Computed values

- ZrPdAu2 (No. 59): r2SCAN meta-GGA CIELAB lightness L* 73, colour parameter a* 2, b* value -3, chroma (C*ab) 4
- Mg2Rh5SnP2 (P4/mbm): r2SCAN meta-GGA average atomic basin volume of magnesium from Bader analysis 5.7 Å³, average atomic basin volume of rhodium from Bader analysis 18.9 Å³, average atomic basin volume of tin from Bader analysis 17.5 Å³, average atomic basin volume of phosphorus from Bader analysis 13.7 Å³
- CaAg2Au (No. 14): r2SCAN meta-GGA shortest Ag–Au distance 2.76 Å, shortest Ag–Ag bond length 2.77 Å, shortest Ca–Au distance 3.04 Å
- film of CoAl (110) on N-terminated ε-Fe2N-type Ta2N (0001): r²SCAN+rVV10 ideal work of separation (W_sep) 2.39 J/m², Wad (capped at 2γ_metal) 2.39 J/m², wetting angle 96 deg, metal–substrate distance 1.45 Å
- La2Ti3O9 (C2/m), O vacancy, site 2c at 0 0 0.5: HSE06 hybrid DFT (remark: further charges may be stable; The perfect crystal gains by a distortion that a defect or a carrier set off in another calculation, so it is probably unstable at 0 K, and these numbers are for the undistorted form) (2+/+) thermodynamic transition level above the valence band edge 3.56 eV, (2+/+) thermodynamic transition level below the conduction band edge 0.00 eV, (+/0) thermodynamic transition level above the valence band edge 3.56 eV, donor ionization energy (+/0) 0.00 eV
- AlInP2 (100) [zincblende (110)]/CuInS2 (110) heterointerface: r²SCAN+rVV10 (remark: not checked against measurements) valence band offset Ev(AlInP2) − Ev(CuInS2) -0.26 eV, conduction band offset Ec(AlInP2) − Ec(CuInS2) 1.19 eV
- Ba2Ca2Sb2F (No. 139): r²SCAN+rVV10 ε″ (interband, 3 eV) 8.6, ε″ (interband, 5 eV) 7.2
- KNa2Ag3P2 (R-3m): r2SCAN meta-GGA CBM effective mass 0.31 m0
- Ag3Mo2O8 (No. 64): r2SCAN meta-GGA ρλ along the worst axis 843 ×10⁻¹⁶ Ω m², transport spin polarization -99 %
- In2SSe2 (No. 12): DFT-LDA calculated E_gap 0.37 eV
- AgCuF3 (P-1): r²SCAN and HSE06 frequency of the strongest IR mode 480 cm^-1, intensity of the strongest IR band 147 km/mol, summed IR intensity ΣI_IR 972 km/mol, maximum polar-mode LO frequency ωLO 551 cm^-1
- Co5RhTe12 (No. 12): r²SCAN+rVV10 average QTAIM charge of Co 0.10 e, average QTAIM charge of Rh -0.26 e, average QTAIM charge of Te -0.02 e
- NaICl4 (C2/c): HSE06 hybrid DFT calculated E_gap 3.38 eV
- CsMg3ZnPAs2 (No. 25): HSE06 hybrid DFT cell volume per atom 25.4 A^3/atom
- La(BH4)3 (Fm-3c): r2SCAN meta-GGA average QTAIM charge of La 2.10 e, average QTAIM charge of B 1.80 e, average QTAIM charge of H -0.63 e
- BaMg5Si3 (No. 63): r2SCAN meta-GGA stiffness coefficient c44 32.8 GPa, stiffness coefficient c55 52.7 GPa, stiffness coefficient c66 18.9 GPa